Calculated properties

formula & symmetry & system & theory & remark & result & measured \\
\hline
SnZnLa & P6$_3$/mmc & - & r²SCAN & - & C$_{el}$ 0.3 J/(mol K) & - \\
Ir$_6$Ru$_2$V & C2/m & - & r²SCAN & - & convex hull distance ΔE$_{hull}$ 87 meV/atom; cohesive energy 6.85 eV/atom; density of states at the Fermi level 0.95 per eV per atom; γ$_{bare}$ 20.07 mJ/(mol K²); volumetric mass density 18.67 g/cc; energy of formation including the spin-orbit interaction -0.193 eV/atom & - \\
Co$_3$MnGe$_2$ & P$\bar{3}$m1 & - & r²SCAN, quasi-harmonic to first order, at constant pressure, with the electrons' part, if any & - & constant-pressure heat capacity C$_p$ at 300 K computed with the r2SCAN functional 142.8 J/(mol K) & - \\
a-Se-Ga-In (13 at.% Ga and 8 at.% In, balance Se) & - & - & r²SCAN+rVV10 & a learned potential made the glass & phonon entropy at 300 K 5.08 k_B per atom; ZPE 25.3 meV/atom & - \\
Pd5Ni & P4/mmm & (110) surface, 7.7 Å film & PBEsol+DMFT & - & Sommerfeld coefficient γ 46.104 mJ/(mol K²) & - \\
MgTiRhIn & P4mm & - & r²SCAN & - & convex hull distance ΔE$_{hull}$ 17 meV/atom; cohesive energy 4.07 eV/atom; density of states at the Fermi level 0.25 per eV per atom; γ$_{bare}$ 2.32 mJ/(mol K²); volumetric mass density 6.80 g/cc & - \\
PtLaSiN & P4/nmm & - & r²SCAN & - & convex hull distance ΔE$_{hull}$ 20 meV/atom; cohesive energy 6.13 eV/atom; density of states at the Fermi level 0.37 per eV per atom; γ$_{bare}$ 3.48 mJ/(mol K²); volumetric mass density 9.32 g/cc; energy of formation including the spin-orbit interaction -1.358 eV/atom & - \\
HgZn(SeCN)4 & I-4 & - & r²SCAN & - & C$_V$,m at 50 K 108 J/(mol K); C$_V$,m at 100 K 175 J/(mol K); C$_V$,m at 200 K 241 J/(mol K); C$_V$,m at 298 K 273 J/(mol K); C$_V$,m at 600 K 308 J/(mol K); C$_V$,m at 1000 K 326 J/(mol K) & - \\
LiScPdIn & F-43m & - & r²SCAN & - & convex hull distance ΔE$_{hull}$ 0.0 meV/atom; cohesive energy 3.71 eV/atom; density of states at the Fermi level 0.71 per eV per atom; γ$_{bare}$ 6.64 mJ/(mol K²); volumetric mass density 6.50 g/cc & - \\
TcCeAsN & P4/nmm & - & r²SCAN & - & convex hull distance ΔE$_{hull}$ 3 meV/atom; cohesive energy 5.54 eV/atom; density of states at the Fermi level 0.34 per eV per atom; γ$_{bare}$ 3.16 mJ/(mol K²); volumetric mass density 7.76 g/cc & - \\
InNaSe$_2$ & R$\bar{3}$m & - & r²SCAN & - & C$_V$,m at 50 K 40.0 J/(mol K); C$_V$,m at 100 K 75.2 J/(mol K); C$_V$,m at 200 K 92.8 J/(mol K); C$_V$,m at 298 K 96.4 J/(mol K); C$_V$,m at 600 K 98.8 J/(mol K); C$_V$,m at 1000 K 99.6 J/(mol K) & - \\
AlRhFeTi & F$\bar{4}$3m & - & r²SCAN & - & vibrational contribution to the entropy at 50 K 2.4 J/(mol K); vibrational contribution to the entropy at 100 K 17.6 J/(mol K); vibrational contribution to the entropy at 200 K 58.0 J/(mol K); vibrational contribution to the entropy at 298 K 90.4 J/(mol K); vibrational contribution to the entropy at 600 K 155.6 J/(mol K); vibrational contribution to the entropy at 1000 K 205.6 J/(mol K) & - \\
ordered In$_{0.5}$Al$_{0.5}$P & Pmm2 & - & r²SCAN & - & lowest optical-branch frequency at the BZ center (negative for an imaginary mode) 56.41 cm⁻¹; isotropically averaged linear thermal expansion coefficient (TEC) at 300 K 3.431 10⁻⁶/K; mean Gruneisen parameter ⟨γ⟩ (300 K) 0.524; isobaric heat capacity C$_p$ at T = 300 K 43.20 J/(mol K); S(298.15 K) 53.32 J/(mol K) & - \\
PtRu$_3$ & Pm$\bar{3}$m & - & GGA-PBEsol & - & isotropically averaged linear thermal expansion coefficient (TEC) at 300 K 7.339 10⁻⁶/K; mean Gruneisen parameter ⟨γ⟩ (300 K) 2.509; isobaric heat capacity C$_p$ at T = 300 K 98.76 J/(mol K); S(298.15 K) 127.80 J/(mol K) & - \\
MgZrZnIn & Pmmm & - & r²SCAN & - & convex hull distance ΔE$_{hull}$ 24 meV/atom; cohesive energy 3.14 eV/atom; density of states at the Fermi level 0.35 per eV per atom; γ$_{bare}$ 3.28 mJ/(mol K²); volumetric mass density 6.27 g/cc & - \\
TcBr$_3$ & Pmmn & - & r²SCAN+rVV10 & - & C$_V$,m at 50 K 38.8 J/(mol K); C$_V$,m at 100 K 69.6 J/(mol K); C$_V$,m at 200 K 89.6 J/(mol K); C$_V$,m at 298 K 94.8 J/(mol K); C$_V$,m at 600 K 98.4 J/(mol K); C$_V$,m at 1000 K 99.2 J/(mol K) & - \\
V2C & P-3m1 & - & r²SCAN & - & C$_p$(300 K) 55.8 J/(mol K); specific heat c at T = 300 K 0.491 J g⁻¹ K⁻¹; C$_{el}$ 0.9 J/(mol K) & V2C (phase not stated): heat capacity 58.68 J/(mol K) (300 K) \\
Ir$_7$Rh$_5$ & C2/m & - & r²SCAN & - & convex hull distance ΔE$_{hull}$ 32 meV/atom; cohesive energy 6.42 eV/atom; density of states at the Fermi level 1.06 per eV per atom; γ$_{bare}$ 30.0 mJ/(mol K²); volumetric mass density 18.37 g/cc; energy of formation including the spin-orbit interaction -0.007 eV/atom & - \\
SnMn$_2$O$_4$ & Imma & - & r²SCAN+U & - & C$_V$,m at 50 K 19.6 J/(mol K); C$_V$,m at 100 K 56.0 J/(mol K); C$_V$,m at 200 K 111.3 J/(mol K); C$_V$,m at 298 K 138.6 J/(mol K); C$_V$,m at 600 K 163.8 J/(mol K); C$_V$,m at 1000 K 170.8 J/(mol K) & - \\
YTeF & P4/nmm & - & r²SCAN+rVV10 & - & C$_V$,m at 50 K 22.5 J/(mol K); C$_V$,m at 100 K 48.3 J/(mol K); C$_V$,m at 200 K 66.0 J/(mol K); C$_V$,m at 298 K 70.5 J/(mol K); C$_V$,m at 600 K 73.8 J/(mol K); C$_V$,m at 1000 K 74.4 J/(mol K) & - \\
Hg$_2$MgSe$_2$S & Cmc2$_1$ & - & r²SCAN+rVV10 & - & vibrational contribution to the entropy at 50 K 61.8 J/(mol K); vibrational contribution to the entropy at 100 K 118.8 J/(mol K); vibrational contribution to the entropy at 200 K 200.4 J/(mol K); vibrational contribution to the entropy at 298 K 255.0 J/(mol K); vibrational contribution to the entropy at 600 K 356.4 J/(mol K); vibrational contribution to the entropy at 1000 K 432.6 J/(mol K) & - \\
In$_3$Au$_4$Si & Pmm2 & - & r²SCAN & - & convex hull distance ΔE$_{hull}$ 106 meV/atom; cohesive energy 3.30 eV/atom; density of states at the Fermi level 0.28 per eV per atom; γ$_{bare}$ 5.28 mJ/(mol K²); volumetric mass density 11.97 g/cc; energy of formation including the spin-orbit interaction -0.116 eV/atom & - \\
C14H10Li2O6 & P21/c & - & r²SCAN+rVV10 & - & vibrational contribution to the entropy at 50 K 29 J/(mol K); vibrational contribution to the entropy at 100 K 86 J/(mol K); vibrational contribution to the entropy at 200 K 205 J/(mol K); vibrational contribution to the entropy at 298 K 317 J/(mol K); vibrational contribution to the entropy at 600 K 618 J/(mol K); vibrational contribution to the entropy at 1000 K 918 J/(mol K) & - \\
AlTi$_3$ & P6$_3$/mmc & - & PET-OMat, harmonic, on a structure that the potential relaxed and DFT didn't & - & MLIP ratio of the top to the bottom of the first phonon gap (1 if gapless) 1.05; MLIP zero-point energy E$_{ZPE}$ 38.9 meV/atom; harmonic lattice entropy at 298 K from ML force field phonons 110.4 J/(mol K) & - \\